silver orthotellurate (R-3) by r²SCAN + spin-orbit coupling (remark: The undoped crystal's own electrons and holes change the coefficient by 10 μV/K or more up to 10¹⁹ per cm³ at 600 K and up to 10²⁰ at 900 K, and the second set's often at heavier doping and lower temperature too. Those values, of which some even have their sign reversed, hang on the gap, and on giving electrons and holes the same relaxation time. r2SCAN usually makes a gap too narrow. HSE06 gives these bands a gap of 1.20 eV) => undoped carriers of each sign (300 K) 2.3e+16 per cm³, undoped carriers of each sign (600 K) 3.5e+18 per cm³, undoped carriers of each sign (900 K) 2.3e+19 per cm³
Sr2Cu2O5 (Pbam) by HSE06 + spin-orbit coupling => undoped carriers of each sign (300 K) 9.1e+16 per cm³, undoped carriers of each sign (600 K) 5.1e+18 per cm³, undoped carriers of each sign (900 K) 3e+19 per cm³
Ag2CdGeO4 (I-4) by HSE06 + spin-orbit coupling => undoped carriers of each sign (600 K) 1.2e+16 per cm³, undoped carriers of each sign (900 K) 3.4e+17 per cm³
BiSiTe3 (P-31m) by r²SCAN + spin-orbit coupling (remark: The undoped crystal's own electrons and holes change the coefficient by 10 μV/K or more up to 10¹⁹ per cm³ at 600 K and up to 10¹⁹ at 900 K, and the second set's often at heavier doping and lower temperature too. Those values, of which some even have their sign reversed, hang on the gap, and on giving electrons and holes the same relaxation time. r2SCAN usually makes a gap too narrow. HSE06 gives these bands a gap of 0.34 eV) => undoped carriers of each sign (300 K) 2.2e+16 per cm³, undoped carriers of each sign (600 K) 1e+18 per cm³, undoped carriers of each sign (900 K) 6.2e+18 per cm³
ullmannite-type IrSbS by r²SCAN + spin-orbit coupling => undoped carriers of each sign (900 K) 2.9e+16 per cm³
Sr4PtTi3O12 (P4/m) by r²SCAN + spin-orbit coupling (remark: The undoped crystal's own electrons and holes change the coefficient by 10 μV/K or more up to 10¹⁸ per cm³ at 900 K, and the second set's often at heavier doping and lower temperature too. Those values hang on the gap, and on giving electrons and holes the same relaxation time. r2SCAN usually makes a gap too narrow. HSE06 gives these bands a gap of 2.66 eV) => undoped carriers of each sign (900 K) 3.2e+16 per cm³
ErNiBC (P4/nmm) by r²SCAN + spin-orbit coupling (remark: The undoped crystal's own electrons and holes change the coefficient by 10 μV/K or more up to 10²¹ per cm³ at 300 K, up to 10²¹ at 600 K and up to 10²¹ at 900 K, and the second set's often at heavier doping and lower temperature too. Those values, of which some even have their sign reversed, hang on the overlap, and on giving electrons and holes the same relaxation time. r2SCAN can close a real gap) => undoped carriers of each sign (300 K) 2.2e+21 per cm³, undoped carriers of each sign (600 K) 2.3e+21 per cm³, undoped carriers of each sign (900 K) 2.3e+21 per cm³
Sc4Se5S (C2/m) by HSE06 + spin-orbit coupling => undoped carriers of each sign (300 K) 8.3e+15 per cm³, undoped carriers of each sign (600 K) 1.2e+18 per cm³, undoped carriers of each sign (900 K) 8.2e+18 per cm³
PrAuGe (P63mc) by r²SCAN + spin-orbit coupling (remark: The undoped crystal's own electrons and holes change the coefficient by 10 μV/K or more up to 10²¹ per cm³ at 300 K, up to 10²¹ at 600 K and up to 10²¹ at 900 K, and the second set's often at heavier doping and lower temperature too. Those values, of which some even have their sign reversed, hang on the overlap, and on giving electrons and holes the same relaxation time. r2SCAN can close a real gap. In the DFT code and without spin-orbit coupling, HSE06 gives these bands no gap) => undoped carriers of each sign (300 K) 8.3e+20 per cm³, undoped carriers of each sign (600 K) 8.9e+20 per cm³, undoped carriers of each sign (900 K) 9.8e+20 per cm³
Y2CdGe2 (P4/mbm) by r²SCAN + spin-orbit coupling (remark: The undoped crystal's own electrons and holes change the coefficient by 10 μV/K or more up to 10²¹ per cm³ at 300 K, up to 10²¹ at 600 K and up to 10²¹ at 900 K, and the second set's often at heavier doping and lower temperature too. Those values, of which some even have their sign reversed, hang on the overlap, and on giving electrons and holes the same relaxation time. r2SCAN can close a real gap. HSE06 gives these bands no gap) => undoped carriers of each sign (300 K) 1.2e+21 per cm³, undoped carriers of each sign (600 K) 1.2e+21 per cm³, undoped carriers of each sign (900 K) 1.3e+21 per cm³
germanium telluride (Pnma) by HSE06 + spin-orbit coupling => undoped carriers of each sign (300 K) 1.2e+15 per cm³, undoped carriers of each sign (600 K) 3.6e+17 per cm³, undoped carriers of each sign (900 K) 3.3e+18 per cm³
niobium diphosphide (C2/m) by HSE06 + spin-orbit coupling => undoped carriers of each sign (300 K) 4.1e+19 per cm³, undoped carriers of each sign (600 K) 6.6e+19 per cm³, undoped carriers of each sign (900 K) 1.1e+20 per cm³